AsSe<sub>2</sub> (C2) / G0W0@r2SCAN / calculated G0W0 band gap: 1.23 eV